DFT results

crystal; space group; system; theory; remark; result; observed
FeO; Fm-3m; after r2SCAN+U structural relaxation; mTASK; -; theoretical minimum direct band gap 1.35 eV; -
SrMgIn2; Cmcm; -; DFT (r2SCAN); -; "spectral reflectance R(λ) at 450 nm 62 %; spectral reflectance R(λ) at 550 nm 59 %; spectral reflectance R(λ) at 633 nm 59 %; spectral reflectance R(λ) at 650 nm 60 %"; -
amorphous Zr63Ti27Al10; -; -; DFT (r2SCAN); a learned potential made the glass; 300 K resistivity by the Kubo-Greenwood (KG) method 165 μΩ-cm; -
2H-TaTe2; -; -; hybrid DFT (HSE06); -; largest sphere-integrated Ta moment magnitude 0.42 μB; -
Y2CuGe; Amm2; -; DFT (r2SCAN); -; "interband part of Im ε(ω) at a photon energy of 3 eV 8.1; interband part of Im ε(ω) at a photon energy of 5 eV 9.8"; -
Ba3ZnON2; P4/mmm; electrons; HSE06 with spin–orbit coupling; -; "thermoelectric power at 900 K and a carrier density of 1e+18 cm⁻³ -633 uV/K; thermoelectric power at 900 K and a carrier density of 1e+19 cm⁻³ -443 uV/K; thermoelectric power at 900 K and a carrier density of 1e+20 cm⁻³ -250 uV/K; thermoelectric power at 900 K and a carrier density of 1e+21 cm⁻³ -95 uV/K"; -
Heusler Ru2HfSn; Fm-3m; -; hybrid DFT (HSE06); -; theoretical energy band gap 0.3 eV; -
K4OI2; I4/mmm; -; r2SCAN+rVV10; -; "hull distance 0.0 meV per atom; cohesive energy of the solid 2.88 eV/atom; density 3.00 g/cc; DFT+SOC formation energy -1.518 eV/atom"; -
Ce3InC; Pm-3m; -; DFT (r2SCAN); -; "saturation magnetization 0.23 T; DOS spin polarization at EF 53 %"; -
TmCoIn5; P4/mmm; -; DFT (r2SCAN); -; density of states at the Fermi level 0.34 per eV per atom; -
MoNi4Pd; F-43m; -; DFT (r2SCAN); -; "electric field gradient (EFG) Vzz at molybdenum nuclei 0.00 ×10²¹ V/m²; electric field gradient (EFG) Vzz at nickel nuclei -2.82 ×10²¹ V/m²; nickel electric field gradient (EFG) asymmetry parameter 0.00; magnitude of the Ni quadrupole coupling constant 11.1 MHz; highest ν_NQR(Ni) 5.53 MHz; electric field gradient (EFG) Vzz at palladium nuclei 0.00 ×10²¹ V/m²"; -
Li4MgCd3; P-4m2; -; DFT (r2SCAN); -; "plasma frequency 6.72 eV; root-mean-square Fermi velocity 9.95 ×10⁵ m/s; product of electrical resistivity ρ and carrier mean free path λ 11.3 ×10⁻¹⁶ Ω m²; smallest principal plasma frequency 6.40 eV; max. plasma freq. 6.87 eV; figure of merit ρλ along the optimal transport axis 10.7 ×10⁻¹⁶ Ω m²"; -
baddeleyite (ZrO2); -; C replacing O adjacent to Si replacing Zr; PBE0; -; "(4+/3+) charge transition level above the VBM 3.16 eV; (3+/2+) charge transition level above the VBM 3.20 eV; (2+/2-) charge transition level above the VBM 3.83 eV"; -
C15H13ClN2O2S; P-1; O vacancy, site 2i at 0.34 0.94 0.33, in equilibrium with the phases into which the crystal would decompose; r2SCAN+rVV10 with HSE06 band edges; Its formation energy is below zero at every Fermi level, so either the crystal takes up this defect in bulk, or a competing phase that would limit it isn't listed; formation energy for EF in the middle of the band gap -1.05 eV; -
YRuGeSi; P21/m; -; DFT (r2SCAN); -; B0 129 GPa; -
CaAlSiN3; P21; for T = 300 K; DFT (r2SCAN); -; "wavenumber below which vibrational modes carry 50% of the heat current 77 cm^-1; wavenumber below which vibrational modes carry 90% of the heat current 303 cm^-1"; -
Fe3Ni; I4/mmm; -; DFT (r2SCAN); -; Ni magnetic moment 0.84 μB; -
SOCl2; P21/c; -; HSE06+BSE; -; "binding energy E_bind of the lowest momentum-direct exciton 2.533 eV; lowest bright exciton energy 2.604 eV; BSE refractive index at 589 nm 1.873"; -
cubic Ag(111) on tetragonal CuAlS2(110); -; -; r2SCAN+rVV10; -; "closest atomic contact across the interface 2.59 angstrom; interface dipole -0.47 eV"; -
MgBeSe2; Cm; at 300 K; DFT (r2SCAN); -; "cubic anharmonic force as a percentage of the harmonic force at classical thermal displacements 19; percentage of the inverse lifetime of heat-carrying phonons due to four-phonon collisions 8; coherence contribution to lattice thermal conductivity in percent 0.00"; -
ZrNb2C; Cmmm; -; DFT (PBEsol); -; mean atomic volume 16 Å^3/atom; -
Sr3AlHO4; I4/mcm; -; DFT (r2SCAN); -; "one-dimensional rms displacement of Sr atoms at 0 K 0.040 angstrom; one-dimensional rms displacement of Al atoms at 0 K 0.043 angstrom; one-dimensional rms displacement of O atoms at 0 K 0.063 angstrom; one-dimensional rms displacement of H atoms at 0 K 0.143 angstrom"; -
P63/mmc Mg(0001) on P-3m1 MgO2H2(0001); -; -; r2SCAN+rVV10 with HSE06 band edges; this method failed a lab check: a barrier's change between two metals on one substrate; "Schottky barrier to the conduction band 4.33 eV; Schottky barrier to the valence band 2.21 eV"; Mg on Mg(OH)2: Schottky barrier for electrons = 2.15 eV (passive film grown on the metal, in electrolyte, internal photoemission)
Ti2NbPd; Fm-3m; -; DFT (r2SCAN); -; intrinsic resistivity at 300 K 43 μΩ-cm; -
tetragonal CsPb2Cl5; -; -; hybrid DFT (HSE06); -; "optical dielectric constant 3.70; refractive index 1.92; optical anisotropy Δn 0.221; normal-incidence reflectance below the band gap 0.100; electronic polarizability 26.8 Å³ per formula unit"; -
Ba2MgAs2; Ibam; -; r2SCAN+rVV10 shifted to the HSE06 gap; -; "zero-frequency electronic refractive index 2.84; optical dielectric constant 8.06; RI at 589 nm 3.39; optical anisotropy Δn in the long-wavelength limit 0.134; Δn at 589 nm 0.280; photon energy at which the direct absorption coefficient reaches 1 μm⁻¹ 1.31 eV"; -
BaTeO4; P21/c; (001)-oriented surface, 20.3 Å thick layer; SevenNet-l3i5+D3(BJ) (machine-learned potential); -; γ_surf 0.6 J m⁻²; -
MgCdSe2; P-4m2; -; DFT (PBEsol); -; mean atomic volume 27 Å^3/atom; -
wurtzite GaN; P63mc; -; HISS; -; theoretical minimum vertical band gap 4.048 eV; band gap = 3.4 eV (wurtzite, at Γ)
cubic Ir(100) on cubic TiRe(100), lattice match 2; -; -; r2SCAN+rVV10; -; "work of separation (WoS) 6.12 J m⁻²; closest atomic contact across the interface 2.40 angstrom; V_CPD 1.01 eV"; -
Na4FeCl6F; F-43m; -; r2SCAN+U+rVV10; -; "electric field gradient (EFG) Vzz at chlorine nuclei 11.8 ×10²¹ V/m²; chlorine electric field gradient (EFG) asymmetry parameter 0.36; magnitude of the Cl quadrupole coupling constant 23.4 MHz; highest ν_NQR(Cl) 11.9 MHz; electric field gradient (EFG) Vzz at fluorine nuclei 0.00 ×10²¹ V/m²"; -
ScNbB2; Amm2; -; DFT (PBEsol); -; mean atomic volume 12 Å^3/atom; -